DFT results

crystal, space group, theory, remark, result
a-ZnInZrOx (Zn:In:Zr = 39:31:30), -, r2SCAN+rVV10, a learned potential made the glass, lattice vibrational entropy at 300 K 2.65 k_B per atom; zero-point energy (ZPE) 61.1 meV/atom
BiGa₂In₉, "P4/mmm, tetragonal", r²SCAN, -, atomization energy per atom 2.40 eV/atom; density of states at the Fermi level 0.45 per eV per atom; band value of the electronic specific heat coefficient 12.8 mJ/(mol K²); ρ_calc 7.46 g/cm3; ΔEf with SOC 0.059 eV/atom